calcium nickel silicide CaNi2Si2 (I4/mmm) by DFT (r2SCAN) → isochoric heat capacity (50 K) 18.5 J/(mol K), isochoric heat capacity (100 K) 57.5 J/(mol K), isochoric heat capacity (200 K) 97.5 J/(mol K), isochoric heat capacity (298 K) 111.0 J/(mol K), isochoric heat capacity (600 K) 121.0 J/(mol K), isochoric heat capacity (1000 K) 123.5 J/(mol K)
ordered Ba0.5Sr0.5CuO2 (Amm2) by DFT (r2SCAN) → isochoric heat capacity (50 K) 18.8 J/(mol K), isochoric heat capacity (100 K) 45.2 J/(mol K), isochoric heat capacity (200 K) 73.2 J/(mol K), isochoric heat capacity (298 K) 85.2 J/(mol K), isochoric heat capacity (600 K) 95.6 J/(mol K), isochoric heat capacity (1000 K) 98.0 J/(mol K)